[r²SCAN+rVV10 shifted to the HSE06 gap] Be1 K2 Po2 (space group Ibam, No. 72): computed blueshift of the absorption onset from the bandgap = 0.06 eV, direct absorption onset at α = 10 μm⁻¹ = 3.23 eV, absorption coefficient at 589 nm from direct transitions = 0.00 per μm, ideal solar conversion efficiency of a 0.5 micron thick PV cell without phonon-assisted absorption = 11.8 %
[HSE] A15 Ta3Sn, substitutional Be impurity at the Sn site (Be_{Sn}), x_Be = 25% (remark: doubtful: the average over energy may be far from the value at the Fermi level itself, and can even change the other way): average DOS within approximately ±0.4 eV of the Fermi level = 0.767 states/eV per atom
[r²SCAN] Lu1 Sn1 Zn1 (space group P6_3mc, No. 186): volume per atom = 21 Å^3/atom
[r²SCAN+U] BiMnO3 (space group C2/c): C11 = 195 GPa, C12 = 59.0 GPa, C13 = 82.0 GPa, C22 = 160 GPa, C23 = 53.3 GPa, C33 = 233 GPa
[HSE] Hg1 In4 P4 S1 (space group R3m, No. 160), H at an interstitial site (H_{i}): E(0/+) - E_VBM = 1.17 eV, donor ionization energy (0/+) = 0.00 eV
[r²SCAN] corundum-type manganese sesquioxide (space group R-3c, No. 167): density ρ = 5.168 g/cm3, mean NN distance = 1.985 angstrom, unit-cell parameter a = 5.053 angstrom, lattice parameter c = 13.77 angstrom, mean distance between the manganese site and the 6 closest atoms = 2.026 angstrom [expt.: a = 5.04, c = 14.12 Å (corundum); Mn2O3 (bixbyite, Tl2O3 type, Ia-3): density = 5.032 g/cm³ (298 K, X-ray density)]
[r²SCAN with spin–orbit coupling] F6 Sr2 Zn1 (space group Cmce, No. 64): valence-band spin splitting Δv = 0.00 meV, valence-band spin-splitting strength αv = 0.00 eV Å, spin splitting of the conduction band = 0.00 meV, SOC-induced spin-splitting parameter α (conduction band) = 0.00 eV Å
[r²SCAN] Cu1 La5 Ni2 (space group I4/mcm, No. 140): plasma frequency ωp = 2.34 eV, √⟨v_F²⟩ = 2.56 ×10⁵ m/s, figure of merit ρ0λ = 25.5 ×10⁻¹⁶ Ω m², ħω_p,min = 2.31 eV, largest intraband plasma frequency = 2.40 eV, resistivity scaling figure of merit ρλ for the best axis = 25.5 ×10⁻¹⁶ Ω m²
[r²SCAN] Co2 Fe5 (space group R-3m, No. 166): magnetic moment per atom = 2.5 μB/atom
[r²SCAN] Ba1 Ca1 S5 Y2 (space group P2_1/m, No. 11): magnetic moment per atom = 0.0 μB/atom
[r²SCAN+U] SrCo2(PO4)2 (space group P-1): pressure coefficient of the highest-frequency mode = 2.5 cm-1/GPa, Grueneisen coefficient of the highest-lying vibrational mode = 0.13, γ_min for phonon modes with ω ≥ 50 cm-1 = -0.6, B = 63 GPa
[r²SCAN+rVV10 with HSE06 band edges] zinc metagermanate (0001) (R-3)/calcium carbonate (0001) (R-3c) heterostructure: valence band discontinuity ΔEv (positive if higher in the film) = 0.12 eV, conduction band discontinuity ΔEc (positive if higher in the film) = -2.55 eV
[HSE06 with spin–orbit coupling] interface of InGaP (In content 81.25%) with In0.1875Al0.0625Ga0.75As grown on GaAs(001): conduction band discontinuity ΔEc (positive if higher in the second layer) = -0.051 eV, valence band discontinuity ΔEv (positive if higher in the first layer) = -0.392 eV, computed band gap of the first layer = 1.564 eV, computed band gap of the second layer = 1.122 eV
[r²SCAN+rVV10] niobium ditelluride (NbTe2) (space group R3m, No. 160): C11 = 104 GPa, C12 = 32.2 GPa, C13 = 11.9 GPa, C33 = 36.8 GPa, C44 = 14.9 GPa, C14 = 3.6 GPa
[r²SCAN] Ga1 O48 Si22 V1 (space group C2, No. 5): shear modulus = 40 GPa, elastic modulus = 87 GPa
[r²SCAN] Ga7 Ti3 (space group C2/m, No. 12): shear modulus = 66.8 GPa, elastic modulus = 168 GPa, Poisson's ratio = 0.25, density ρ = 6.81 g/cm3, bulk modulus = 113 GPa, universal anisotropy index A^U = 0.14
[r²SCAN] cobalt monogermanide (CoGe) (space group Pnma, No. 62), (011) surface, outermost layer Ge, subsurface Co, from the bulk band edges: surface ionisation energy = 4.4 eV
[r²SCAN] La1 Pd1 Pt2 (space group P4/mmm, No. 123): 5d-projected electron count per Pt site in the occupied bands = 9.0, Pt 5d-band center vs. EF (occupied states) = -2.68 eV
[r²SCAN shifted to the HSE06 gap] Ca6 Ge2 O1 (space group P2_1/c, No. 14): refractive index along the b axis at 589 nm = 3.81, refractive index at 589 nm for light polarized at 56° to a = 3.88, index of refraction at 589 nm for light polarized 21° from the c-axis = 3.88
[r²SCAN] B1 Co2 Re3 Ta3 (space group P-62m, No. 189), (10-10) surface: work function = 4.4 eV
[r²SCAN] Fe1 Ga2 Rh1 (space group P4/mmm, No. 123): DOS at the Fermi level = 0.18 per eV per atom
[r²SCAN with dielectric-dependent hybrid r²SCAN band edges] a-SiO2/silicon (111) (remark: the glass was annealed by switching bonds; doubtful; this method missed its lab check): CBM of the insulator above the VBM of the semiconductor = 4.43 eV
[r²SCAN] Re2 Y1 (space group P6_3/mmc, No. 194): C11 = 308 GPa, C12 = 177 GPa, C13 = 159 GPa, C33 = 319 GPa, C44 = 37.5 GPa
[HSE] KNdTi2O6 (space group Fm-3m) (remark: 4f levels left out): computed Eg^dir = 3.20 eV